DFT-PBEsol predicts that InAl3Sb2P2 (P3m1) has a unit cell volume (8 atoms) of 206.6 Å³.
r²SCAN+rVV10 predicts that C32H32ClN4O4Ru2 (I-4) has a cell volume of 1438 Å³ and a number of atoms in the cell of 150.
PET-OMat-S (machine-learned potential) gives Co2NiSi6 (Cmcm) a volume of the unit cell of 463.3 Å³ and a number of atoms in the cell of 36.
SevenNet-0+D3(BJ) (machine-learned potential) predicts that MgZnCo4O8 (F-43m) has a unit cell volume of 534.2 Å³, a number of formula units Z of 4 and a volume per atom of 9.539 Å³.
DFT-PBEsol predicts that SrMgZrVO6 (F-43m) has a volume of the unit cell of 487.2 Å³ and a number of formula units Z of 4.
PET-MAD-S 1.6 (machine-learned potential) gives CuAgCl2 (P-4m2) a volume of the unit cell of 89.81 Å³ and a number of atoms in the cell of 4.
DFT-PBE gives Sm2Ni3Ge (R-3m) a unit cell volume (hexagonal axes, 18 atoms) of 303.5 Å³.
r²SCAN+U predicts that ZnCo3Fe8O16 (R3m) has a volume of the unit cell (hexagonal axes, 84 atoms) of 905.5 Å³.
DFT-PBEsol gives ZrNb2IrSi4 (Pm) a unit-cell volume of 122.0 Å³ and a number of formula units Z of 1.
SevenNet-l3i5 (machine-learned potential) predicts that cubic perovskite lithium niobate has a unit cell volume of 63.39 Å³ and a number of formula units Z of 1.
r²SCAN+rVV10 predicts that I-copper tungsten sulfide has a unit-cell volume of 294.3 Å³ and a number of formula units Z of 2.
DFT (LDA) gives CuRuFeAl (F-43m) a cell volume V (16 atoms) of 192.6 Å³.
DFT-r2SCAN predicts that W2Cd (Cmme) has a volume of the unit cell of 206.2 Å³ and a number of formula units Z of 4.
r²SCAN+D3(BJ) predicts that CdHg2S2Se (Cmc21) has a conventional cell volume (Z = 4) of 636.3 Å³.
PET-OMat-S (machine-learned potential) gives cubic rubidium hexafluoromanganate(IV) a unit cell volume (36 atoms) of 661.8 Å³.
DFT (LDA) predicts that Li2Cu3Ni3 (Fmmm) has a volume of the conventional unit cell of 334.5 Å³ and a number of atoms in the cell of 32.